According to r²SCAN+rVV10, triclinic C10H10N4O8U [No. 2] has a ΔHf of -0.72 eV per atom. According to r²SCAN+U, Cr2VO5 [I41/amd] has a ΔHf of -2.33 eV per atom. According to DFT-r2SCAN, rhombohedral TiVB2C [No. 160] has a ΔHf of -0.85 eV per atom. At the DFT-r2SCAN level, orthorhombic Mg3Au3Zn2 [No. 71] shows a ΔHf of -0.42 eV per atom.